Task: estimate the r2SCAN meta-GGA result for GdScO3 [Pnma] (remark: in its own antiferromagnetic order).
Answer: magnetic moment per formula unit 0.00 μB

Task: estimate the r2SCAN meta-GGA result for Ba2SrFeN3 [P-3].
Answer: magnetic moment per formula unit 0.00 μB

Task: estimate the r2SCAN meta-GGA result for V2Rh9Al [P4/mmm].
Answer: magnetic moment per formula unit 0.00 μB

Task: estimate the r2SCAN+rVV10 result for Np2O2IBr [P4mm].
Answer: magnetic moment per formula unit 8.00 μB

Q: What does r2SCAN meta-GGA give for NaBiO3 [Fd-3m]?
A: The magnetic moment per formula unit is 0.00 μB.

Task: estimate the r2SCAN+U result for Li3Ni(CO3)(PO4) [P2_1/m].
Answer: magnetic moment per formula unit 0.00 μB

Task: estimate the r2SCAN meta-GGA result for Ce2Co3Ru [R-3m].
Answer: magnetic moment per formula unit 0.00 μB

Q: What does HSEsol give for BaPb2F6 [P-62c]?
A: The magnetic moment per formula unit is 0.00 μB.

Q: What does r2SCAN meta-GGA give for Mg3Mo2F12 [P-42_1m]?
A: The magnetic moment per formula unit is 0.00 μB.

Task: estimate the vdW-DF3-opt2 result for IrSiP [Pmn21].
Answer: magnetic moment per formula unit 0.00 μB

Task: estimate the r2SCAN meta-GGA result for InTa2N2 [Cmc2_1].
Answer: magnetic moment per formula unit 0.00 μB

Task: estimate the r2SCANh result for Ca23MgTi4O32 [Cmmm].
Answer: magnetic moment per formula unit 0.00 μB

Q: What does r2SCAN meta-GGA give for LaMoN3 [R-3]?
A: The magnetic moment per formula unit is 0.00 μB.

Q: What does HSE06 hybrid DFT give for NaGe2N3 [Cmc2_1]?
A: The magnetic moment per formula unit is 0.00 μB.

Task: estimate the r2SCAN+U result for Ca2NiWO6 [P2_1/c].
Answer: magnetic moment per formula unit 0.00 μB

Task: estimate the r2SCAN meta-GGA result for Ti2Ta3Ge3 [P6_3/mcm].
Answer: magnetic moment per formula unit 0.00 μB

Q: What does r2SCAN meta-GGA give for CsAuZn2 [R3m]?
A: The magnetic moment per formula unit is 0.00 μB.

Task: estimate the r2SCAN+rVV10 result for Ba7In2SbN2 [Cmmm].
Answer: magnetic moment per formula unit 0.93 μB

Q: What does r2SCAN+rVV10 give for Cu3Sn2O5 [Cmc2_1]?
A: The magnetic moment per formula unit is 0.00 μB.

Task: estimate the r2SCANh result for LiTaSF4 [Imm2].
Answer: magnetic moment per formula unit 0.00 μB

Q: What does r2SCAN+rVV10 give for BaAg2SiTe4 [I222]?
A: The magnetic moment per formula unit is 0.00 μB.

Q: What does r2SCAN meta-GGA give for MnRh4CuGa2 [P4/mmm]?
A: The magnetic moment per formula unit is 0.00 μB.

Q: What does r2SCAN meta-GGA give for MgAg7 [P-6m2]?
A: The magnetic moment per formula unit is 0.00 μB.

Task: estimate the PBEsol+SOC result for Eu2O2Se [P-3m1].
Answer: magnetic moment per formula unit 11.94 μB

Q: What does r2SCAN meta-GGA give for Ca2PrMg4Ge4 [Immm] (remark: 4f moments left out)?
A: The magnetic moment per formula unit is 0.00 μB.

Q: What does r2SCAN+rVV10 give for La4Sb3N [I-42d]?
A: The magnetic moment per formula unit is 0.00 μB.

Q: What does DFT (PBEsol) give for MgHfFe2Si2H2 [P4mm] (remark: the magnetic order is undecided)?
A: The magnetic moment per formula unit is 2.07 μB.

Task: estimate the r2SCAN meta-GGA result for beta-Y2Si2O7.
Answer: magnetic moment per formula unit 0.00 μB

Task: estimate the r2SCAN meta-GGA result for Al(IO3)3 [P6_3].
Answer: magnetic moment per formula unit 0.00 μB

Task: estimate the r2SCAN meta-GGA result for Ba3Yb2Co2N4 [Pccn].
Answer: magnetic moment per formula unit 0.00 μB

Task: estimate the r2SCAN+U result for MnFe2O4 [R-3].
Answer: magnetic moment per formula unit 0.00 μB

Task: estimate the r2SCAN meta-GGA result for Tm6TlIn [Fm-3m] (remark: 4f moments left out).
Answer: magnetic moment per formula unit 3.13 μB